{"formula": "As₄Si₃", "sg": "P4̄3m", "case": "-4.5% [111] uniaxial strain, lateral dimensions fixed", "xc": "PBE0", "calculated electronic band gap [eV]": 1.32}
{"formula": "CoFeZr", "sg": "Imma", "xc": "r²SCAN + spin-orbit coupling", "μ_orb of Co (spins ∥ c) [Bohr magnetons]": 0.084, "Fe orbital magnetic moment (spin quantization axis along b) [Bohr magnetons]": 0.049, "Co orbital magnetic moment (spin quantization axis along b) [Bohr magnetons]": 0.073}
{"formula": "O₃RaTi", "sg": "Pm3̄m", "xc": "DFT-r2SCAN", "remark": "doubtful: two programs disagree under PBEsol", "harmonic average of the effective mass of holes over crystal directions [m₀]": 0.580}
{"formula": "In₂RhS₄", "sg": "Imma", "case": "N substitutional on S (N_{S}) (next to 3 In and 1 Rh), 1-in-16 replacement", "xc": "DFT-PBEsol", "mean density of states in a window of roughly ±0.4 eV centred on E_F [states/eV per atom]": 0.234}
{"formula": "LuCuO2", "sg": "P63/mmc", "case": "-1.5% biaxial strain in the (10-10) plane", "xc": "DFT-PBEsol", "lowest zone-center optical phonon frequency (negative if imaginary) [cm⁻¹]": 20.52, "ε_∞ (isotropic average)": 5.299, "n_avg (long-wavelength limit, mean over directions)": 2.302}
{"formula": "CaMnFeF6", "sg": "P42nm", "xc": "r²SCAN+U", "formation energy from the elements [eV/atom]": -3.21}
{"formula": "CeHO", "sg": "R3̄m", "xc": "DFT-r2SCAN", "ab-plane hole mass [m₀]": 9.0, "hole effective mass along the c axis [m₀]": 7.5}
{"formula": "Pt3Ag2", "sg": "P1", "case": "Li substituting for Ag (site 3 of 4), 1 in 12", "xc": "DFT-HSE06", "remark": "doubtful: it includes the strain energy of another functional's geometry", "ΔE_sub [eV]": -1.33}
{"formula": "C₁₂O₁₂Ru₄S₄", "sg": "I4̄3m", "xc": "optB88-vdW", "remark": "doubtful", "average electron effective mass [m₀]": 3.85}
{"formula": "AlInS₃", "sg": "Cmc2₁", "case": "mobile holes (h⁺)", "xc": "HSE06 + spin-orbit coupling", "maximum S²σ/τ at 300 K [×10¹⁰ W/(m K² s)]": 20, "maximum S²σ/τ at 600 K [×10¹⁰ W/(m K² s)]": 40, "maximum S²σ/τ at 900 K [×10¹⁰ W/(m K² s)]": 55}
{"formula": "GaHfIr₂", "sg": "I4/mmm", "xc": "DFT-PBEsol", "lowest zone-center optical phonon frequency (negative if imaginary) [cm⁻¹]": 125.0, "phonon-limited in-plane resistivity ρ_ab at 300 K [μΩ·cm]": 38.52, "phonon-limited resistivity along the c axis at 300 K [μΩ·cm]": 3.692, "total EPC strength λ": 0.221, "electron mean free path (EMFP) at 300 K [nm]": 16.59}
{"formula": "C₂H₇NS", "sg": "Cc", "xc": "r²SCAN+rVV10 shifted to the HSE06 gap", "photon energy hν at the 1 per micron onset of direct absorption [eV]": 5.17, "calculated E_onset − E_g [eV]": 0.31, "photon energy hν at the 10 per micron onset of direct absorption [eV]": 5.75, "direct-transition absorption coefficient α(589 nm) [per μm]": 0.00, "ideal solar cell efficiency for a 0.5 μm thick absorber with direct absorption only [%]": 0.0}